| compound | space group | system | observed | functional | remark | result |
|---|---|---|---|---|---|---|
| ScMgCo4 | No. 216 | (111)-oriented surface, outermost layer half a layer of Co, subsurface Sc | - | DFT-r2SCAN | - | work function 3.03 eV |
| FeCo4 | No. 87 | - | Fe0.2Co0.8 (alloy): saturation moment per atom = 1.95 μB | DFT-r2SCAN | - | magnetic moment 2.10 μB/atom |
| C2H13B11KNO | C2/m | - | - | r2SCAN+rVV10 | - | nearest neighbours (N–H) 1.03 Å; nearest neighbours (C–H) 1.10 Å; nearest neighbours (B–H) 1.18 Å; nearest neighbours (C–O) 1.24 Å; nearest neighbours (C–N) 1.33 Å; nearest neighbours (K–H) 2.61 Å |
| Nb3Au | No. 123 | - | - | DFT-r2SCAN | - | states at Fermi level with spin-orbit coupling 0.82 per eV per atom |
| AgAl2S3Br | No. 8 | - | - | DFT-HSE06 | - | mean distance from Al to its 4 nearest neighbours 2.272 Å |
| Sr4SnP | No. 123 | - | - | DFT-PBEsol | - | lowest optical phonon at the zone centre (negative if imaginary) 51.16 cm⁻¹; resistivity from phonons at 300 K (in the basal plane) 42.97 μΩ cm; resistivity from phonons at 300 K (along c) 30.51 μΩ cm; electron-phonon coupling constant λ 0.151; electrons' mean free path at 300 K 10.35 nm |
| AgAlTeS | I212121 | - | - | DFT-HSE06 | - | calculated least direct gap 2.14 eV; calculated band gap with spin-orbit coupling 1.97 eV; density 4.72 g/cm³; energy above competing phases 47 meV/atom |
| MoO2 (100) [P42/mnm]/NbP (001) [I41md] | - | - | - | r2SCAN+rVV10 | - | shortest distance across 2.03 Å |
| Fe5Si | No. 164 | - | - | DFT-r2SCAN | - | shear modulus 49 GPa; Young's modulus 135 GPa |
| Sb2Te3 | No. 12 | Sb_Te center, Wyckoff position 4i (0.43, 0, 0.14) | - | r2SCAN+rVV10 with HSE06 band edges | further charges may be stable | transition level above valence band (+1/-1) 0.37 eV; transition level below conduction band (+1/-1) 0.15 eV |
| KLiSnCl6 | No. 163 | - | - | r2SCAN+rVV10 shifted to the HSE06 gap | - | onset of direct absorption at 1 per μm 4.60 eV; calculated onset above band gap 0.09 eV; onset of direct absorption at 10 per μm 4.74 eV; direct absorption at 589 nm 0.00 per μm; efficiency of an ideal solar cell 0.5 μm thick by direct absorption 0.0 % |
| Y3MnC3 | No. 63 | - | - | DFT-r2SCAN | - | density 5.32 g/cm³ |
| Sr2Mg17 | No. 194 | at a temperature of 300 K | - | DFT-r2SCAN | - | cubic forces at classical thermal displacements percent of harmonic 19; four phonon percent of heat carrying phonons scattering 5; tunnelling percent of conductivity 15 |
| GaInS2 | R3m | - | - | DFT-PBEsol | doubtful: it relaxed to a cell whose proportions differ from the given one's by over 8% | lowest optical phonon at the zone centre (negative if imaginary) 44.37 cm⁻¹ |
| ordered Mg0.5Cd0.5Se | No. 115 | - | - | PBEsol, with HSE06's band energies | - | acoustic phonons' share of the electrons' resistance, to the nearest 5% 0.00 %; momentum relaxation time of electrons 38 fs; electron mobility from full matrix elements, along the best axis 380 cm²/(V s); size of the Seebeck coefficient with 10¹⁸ electrons per cm³, by that model 240 μV/K; electrons' density-of-states mass on HSE06's bands 0.17 mₑ; electron mobility in the basal plane, where the crystal is tetragonal, trigonal or hexagonal 380 cm²/(V s) |
| Ag2SnTeS2 | No. 44 | v_Sn center, at the chemical potential limit most favorable to the defect | - | r2SCAN+rVV10 with HSE06 band edges | - | formation energy with Fermi level in mid gap 1.22 eV |